Simulation summary

Formula & Space group & measured & Theory & Remark & Result \\
\hline
TbLiO2 & Pnma & - & DFT (r2SCAN) & - & highest phonon frequency ω_max 704 cm⁻¹; frequency of the highest longitudinal optical (LO) mode at the Γ point 704 cm⁻¹; average phonon frequency 335 cm⁻¹; Debye temperature θD from the average phonon frequency 642 K; largest gap in the phonon spectrum 0 cm⁻¹; zero-point energy (ZPE) 62.2 meV atom⁻¹ \\
Al2Ba3P4 & C2/c & - & r2SCAN+rVV10 & - & highest phonon frequency ω_max 416 cm⁻¹; frequency of the highest longitudinal optical (LO) mode at the Γ point 416 cm⁻¹; average phonon frequency 196 cm⁻¹; Debye temperature θD from the average phonon frequency 376 K; largest gap in the phonon spectrum 15 cm⁻¹; zero-point energy (ZPE) 36.5 meV atom⁻¹ \\
Cu6TaVS8 & P-4m2 & - & DFT (r2SCAN) & - & highest phonon frequency ω_max 460 cm⁻¹; frequency of the highest longitudinal optical (LO) mode at the Γ point 459 cm⁻¹; average phonon frequency 221 cm⁻¹; Debye temperature θD from the average phonon frequency 423 K; largest gap in the phonon spectrum 89 cm⁻¹; zero-point energy (ZPE) 41.0 meV atom⁻¹ \\
Au2LaO4 & C2/c & - & DFT (r2SCAN) & - & highest phonon frequency ω_max 592 cm⁻¹; frequency of the highest longitudinal optical (LO) mode at the Γ point 592 cm⁻¹; average phonon frequency 281 cm⁻¹; Debye temperature θD from the average phonon frequency 539 K; largest gap in the phonon spectrum 21 cm⁻¹; zero-point energy (ZPE) 52.3 meV atom⁻¹ \\
Ta2ThO7 & C2/m & - & DFT (r2SCAN) & - & highest phonon frequency ω_max 896 cm⁻¹; frequency of the highest longitudinal optical (LO) mode at the Γ point 828 cm⁻¹; average phonon frequency 363 cm⁻¹; Debye temperature θD from the average phonon frequency 697 K; largest gap in the phonon spectrum 0 cm⁻¹; zero-point energy (ZPE) 67.6 meV atom⁻¹ \\
Al4SrBaO8 & Imm2 & - & DFT (r2SCAN) & - & highest phonon frequency ω_max 961 cm⁻¹; frequency of the highest longitudinal optical (LO) mode at the Γ point 961 cm⁻¹; average phonon frequency 423 cm⁻¹; Debye temperature θD from the average phonon frequency 811 K; largest gap in the phonon spectrum 23 cm⁻¹; zero-point energy (ZPE) 78.6 meV atom⁻¹ \\
CuSr2F6 & Cmce & - & DFT (r2SCAN) & - & highest phonon frequency ω_max 555 cm⁻¹; frequency of the highest longitudinal optical (LO) mode at the Γ point 554 cm⁻¹; average phonon frequency 236 cm⁻¹; Debye temperature θD from the average phonon frequency 452 K; largest gap in the phonon spectrum 91 cm⁻¹; zero-point energy (ZPE) 43.8 meV atom⁻¹ \\
AuRbF6 & R-3 & - & DFT (r2SCAN) & - & highest phonon frequency ω_max 658 cm⁻¹; frequency of the highest longitudinal optical (LO) mode at the Γ point 658 cm⁻¹; average phonon frequency 269 cm⁻¹; Debye temperature θD from the average phonon frequency 517 K; largest gap in the phonon spectrum 298 cm⁻¹; zero-point energy (ZPE) 50.1 meV atom⁻¹ \\
ZnMnF6 & P-31c & - & r2SCAN+U & - & highest phonon frequency ω_max 714 cm⁻¹; average phonon frequency 318 cm⁻¹; Debye temperature θD from the average phonon frequency 610 K; largest gap in the phonon spectrum 106 cm⁻¹; zero-point energy (ZPE) 59.1 meV atom⁻¹; specific heat at constant volume at 298 K 0.685 J g⁻¹ K⁻¹ \\
PbSnTe2 & P4/mmm & - & r2SCAN+rVV10 & has imaginary modes; may be too low, without LO-TO splitting & highest phonon frequency ω_max 122 cm⁻¹ \\
AuCu3S2 & P1 & - & DFT (r2SCAN) & - & highest phonon frequency ω_max 403 cm⁻¹; frequency of the highest longitudinal optical (LO) mode at the Γ point 386 cm⁻¹; average phonon frequency 170 cm⁻¹; Debye temperature θD from the average phonon frequency 326 K; largest gap in the phonon spectrum 57 cm⁻¹; zero-point energy (ZPE) 31.6 meV atom⁻¹ \\
InHg2AgSe4 & Cm & - & r2SCAN+rVV10 & may be too low, without LO-TO splitting & highest phonon frequency ω_max 231 cm⁻¹ \\
TiMn2S4 & Imma & - & DFT (r2SCAN) & may be too low, without LO-TO splitting & highest phonon frequency ω_max 378 cm⁻¹ \\
YAlIrO6 & P-31c & - & DFT (r2SCAN) & - & highest phonon frequency ω_max 757 cm⁻¹; average phonon frequency 398 cm⁻¹; Debye temperature θD from the average phonon frequency 764 K; largest gap in the phonon spectrum 41 cm⁻¹; zero-point energy (ZPE) 74.1 meV atom⁻¹; specific heat at constant volume at 298 K 0.402 J g⁻¹ K⁻¹ \\
SrBi2O3(TeO3) & R3 & - & DFT (r2SCAN) & - & highest phonon frequency ω_max 718 cm⁻¹; frequency of the highest longitudinal optical (LO) mode at the Γ point 718 cm⁻¹; average phonon frequency 257 cm⁻¹; Debye temperature θD from the average phonon frequency 493 K; largest gap in the phonon spectrum 40 cm⁻¹; zero-point energy (ZPE) 47.8 meV atom⁻¹ \\
Sc2Se3 & C2/c & - & DFT (r2SCAN) & - & highest phonon frequency ω_max 314 cm⁻¹; average phonon frequency 161 cm⁻¹; Debye temperature θD from the average phonon frequency 309 K; largest gap in the phonon spectrum 0 cm⁻¹; zero-point energy (ZPE) 30.0 meV atom⁻¹; specific heat at constant volume at 298 K 0.360 J g⁻¹ K⁻¹ \\
Fe8N & I4/mmm & - & DFT (r2SCAN) & - & highest phonon frequency ω_max 743 cm⁻¹; average phonon frequency 260 cm⁻¹; Debye temperature θD from the average phonon frequency 498 K; largest gap in the phonon spectrum 170 cm⁻¹; zero-point energy (ZPE) 48.3 meV atom⁻¹; specific heat at constant volume at 298 K 0.422 J g⁻¹ K⁻¹ \\
CrFeO3 & R-3 & - & r2SCAN+U & - & highest phonon frequency ω_max 678 cm⁻¹; average phonon frequency 392 cm⁻¹; Debye temperature θD from the average phonon frequency 752 K; largest gap in the phonon spectrum 25 cm⁻¹; zero-point energy (ZPE) 72.9 meV atom⁻¹; specific heat at constant volume at 298 K 0.590 J g⁻¹ K⁻¹ \\
Sr6BiAlB6O18 & R-3 & - & DFT (r2SCAN) & - & highest phonon frequency ω_max 1378 cm⁻¹; frequency of the highest longitudinal optical (LO) mode at the Γ point 1354 cm⁻¹; average phonon frequency 473 cm⁻¹; Debye temperature θD from the average phonon frequency 907 K; largest gap in the phonon spectrum 245 cm⁻¹; zero-point energy (ZPE) 87.9 meV atom⁻¹ \\
CAS2 (CaAl2Si2O8) & P-3c1 & CaAl2Si2O8 (P-1): Debye temperature 546 K (298 K, from elastic constants) & DFT (r2SCAN) & - & highest phonon frequency ω_max 1275 cm⁻¹; average phonon frequency 501 cm⁻¹; Debye temperature θD from the average phonon frequency 961 K; largest gap in the phonon spectrum 107 cm⁻¹; zero-point energy (ZPE) 93.2 meV atom⁻¹; specific heat at constant volume at 298 K 0.743 J g⁻¹ K⁻¹ \\
InFeLa3S7 & P6_3 & - & DFT (r2SCAN) & - & highest phonon frequency ω_max 366 cm⁻¹; frequency of the highest longitudinal optical (LO) mode at the Γ point 366 cm⁻¹; average phonon frequency 176 cm⁻¹; Debye temperature θD from the average phonon frequency 337 K; largest gap in the phonon spectrum 28 cm⁻¹; zero-point energy (ZPE) 32.7 meV atom⁻¹ \\
Ba4B2ON4 & Cmce & - & DFT (r2SCAN) & - & highest phonon frequency ω_max 1746 cm⁻¹; frequency of the highest longitudinal optical (LO) mode at the Γ point 1746 cm⁻¹; average phonon frequency 359 cm⁻¹; Debye temperature θD from the average phonon frequency 690 K; largest gap in the phonon spectrum 642 cm⁻¹; zero-point energy (ZPE) 66.8 meV atom⁻¹ \\
AlTaO4 & P21/c & - & DFT (r2SCAN) & - & highest phonon frequency ω_max 894 cm⁻¹; average phonon frequency 416 cm⁻¹; Debye temperature θD from the average phonon frequency 797 K; largest gap in the phonon spectrum 77 cm⁻¹; zero-point energy (ZPE) 77.3 meV atom⁻¹; specific heat at constant volume at 298 K 0.391 J g⁻¹ K⁻¹ \\
MgIn2S4 & I-42m & - & r2SCAN+rVV10 & - & highest phonon frequency ω_max 382 cm⁻¹; frequency of the highest longitudinal optical (LO) mode at the Γ point 382 cm⁻¹; average phonon frequency 213 cm⁻¹; Debye temperature θD from the average phonon frequency 409 K; largest gap in the phonon spectrum 25 cm⁻¹; zero-point energy (ZPE) 39.6 meV atom⁻¹ \\
HfZrO4 & I41md & - & DFT (r2SCAN) & - & highest phonon frequency ω_max 735 cm⁻¹; frequency of the highest longitudinal optical (LO) mode at the Γ point 735 cm⁻¹; average phonon frequency 363 cm⁻¹; Debye temperature θD from the average phonon frequency 696 K; largest gap in the phonon spectrum 0 cm⁻¹; zero-point energy (ZPE) 67.4 meV atom⁻¹ \\
KCuZrS3 & Cmcm & - & DFT (r2SCAN) & - & highest phonon frequency ω_max 341 cm⁻¹; average phonon frequency 188 cm⁻¹; Debye temperature θD from the average phonon frequency 360 K; largest gap in the phonon spectrum 0 cm⁻¹; zero-point energy (ZPE) 34.9 meV atom⁻¹; specific heat at constant volume at 298 K 0.476 J g⁻¹ K⁻¹ \\
Mn2ThGe2 & I4/mmm & - & DFT (r2SCAN) & - & highest phonon frequency ω_max 256 cm⁻¹; average phonon frequency 161 cm⁻¹; Debye temperature θD from the average phonon frequency 310 K; largest gap in the phonon spectrum 0 cm⁻¹; zero-point energy (ZPE) 30.0 meV atom⁻¹; specific heat at constant volume at 298 K 0.242 J g⁻¹ K⁻¹ \\
ordered Hg0.25Zn0.75Te & Pmn2_1 & - & r2SCAN+rVV10 & - & highest phonon frequency ω_max 202 cm⁻¹; frequency of the highest longitudinal optical (LO) mode at the Γ point 202 cm⁻¹; average phonon frequency 117 cm⁻¹; Debye temperature θD from the average phonon frequency 225 K; largest gap in the phonon spectrum 18 cm⁻¹; zero-point energy (ZPE) 21.8 meV atom⁻¹ \\
ordered In0.875Al0.125P & F-43m & - & r2SCAN+rVV10 & - & highest phonon frequency ω_max 410 cm⁻¹; frequency of the highest longitudinal optical (LO) mode at the Γ point 398 cm⁻¹; average phonon frequency 219 cm⁻¹; Debye temperature θD from the average phonon frequency 420 K; largest gap in the phonon spectrum 68 cm⁻¹; zero-point energy (ZPE) 40.8 meV atom⁻¹ \\
Rb2CoSe2 & Ibam & - & r2SCAN+rVV10 & - & highest phonon frequency ω_max 240 cm⁻¹; frequency of the highest longitudinal optical (LO) mode at the Γ point 240 cm⁻¹; average phonon frequency 111 cm⁻¹; Debye temperature θD from the average phonon frequency 213 K; largest gap in the phonon spectrum 38 cm⁻¹; zero-point energy (ZPE) 20.6 meV atom⁻¹ \\
barium thioaluminate (BaAl2S4) & I422 & - & r2SCAN+rVV10 & - & highest phonon frequency ω_max 524 cm⁻¹; average phonon frequency 248 cm⁻¹; Debye temperature θD from the average phonon frequency 475 K; largest gap in the phonon spectrum 28 cm⁻¹; zero-point energy (ZPE) 46.1 meV atom⁻¹; specific heat at constant volume at 298 K 0.472 J g⁻¹ K⁻¹ \\
cesium selenocyanate (CsSeCN) & Pnma & - & r2SCAN+rVV10 & - & highest phonon frequency ω_max 2107 cm⁻¹; frequency of the highest longitudinal optical (LO) mode at the Γ point 2107 cm⁻¹; average phonon frequency 349 cm⁻¹; Debye temperature θD from the average phonon frequency 670 K; largest gap in the phonon spectrum 1483 cm⁻¹; zero-point energy (ZPE) 64.9 meV atom⁻¹ \\